Computed values

Formula & Functional & Result \\
\hline
Pbcn Mo2C(101) on R-3m RbTmO2(0001) & r2SCAN+rVV10 & shortest nearest-neighbor distance across the interface 3.48 angstrom; dipole-induced potential shift at the interface 3.00 eV \\
cubic Cu$_{3}$NbSe$_{4}$(100) on top of cubic CdS(100), coincidence cell 2 & r2SCAN+rVV10 & shortest nearest-neighbor distance across the interface 2.29 angstrom \\
cubic CdS(100) on top of orthorhombic As$_{2}$O$_{5}$(100) & r2SCAN+rVV10 & shortest nearest-neighbor distance across the interface 1.67 angstrom \\
Pm-3m CsBr(110) on Pn-3m Cu2O(110) & r2SCAN+rVV10 & shortest nearest-neighbor distance across the interface 2.29 angstrom; dipole-induced potential shift at the interface -1.32 eV \\
hexagonal Zr(10-10) on top of M-GdNbO$_{4}$(010) & r2SCAN+rVV10 & shortest nearest-neighbor distance across the interface 2.10 angstrom; dipole-induced potential shift at the interface -0.14 eV \\
hexagonal AuSn(10-11) on top of rhombohedral KPrTe$_{2}$(10-14) & r2SCAN+rVV10 & shortest nearest-neighbor distance across the interface 2.73 angstrom; dipole-induced potential shift at the interface 0.911 eV \\
orthorhombic CuTe(001) on top of orthorhombic MoO$_{3}$(100) & r2SCAN+rVV10 & shortest nearest-neighbor distance across the interface 3.04 angstrom; dipole-induced potential shift at the interface -2.13 eV \\
cubic SrPd$_{2}$(100) on top of tetragonal SnO(001) & r2SCAN+rVV10 & shortest nearest-neighbor distance across the interface 2.64 angstrom; dipole-induced potential shift at the interface -0.03 eV \\
cubic Na$_{2}$S(111) on top of cubic SiC$_{2}$N$_{4}$(111) & r2SCAN+rVV10 & shortest nearest-neighbor distance across the interface 2.08 angstrom \\
Fm-3m Pd(100) on I-42m Cu2ZnGeS4(001) & r2SCAN+rVV10 & shortest nearest-neighbor distance across the interface 2.36 angstrom; dipole-induced potential shift at the interface 0.78 eV \\
hexagonal TaSi$_{2}$(0001) on top of rhombohedral Sb$_{2}$Te$_{2}$Se(0001) & r2SCAN+rVV10 & shortest nearest-neighbor distance across the interface 2.88 angstrom; dipole-induced potential shift at the interface 0.10 eV \\
tetragonal ZnSnAs$_{2}$(100) on top of chalcopyrite MgGeP$_{2}$(001) & r2SCAN+rVV10 & distance between the closest film and substrate atoms 2.31 angstrom \\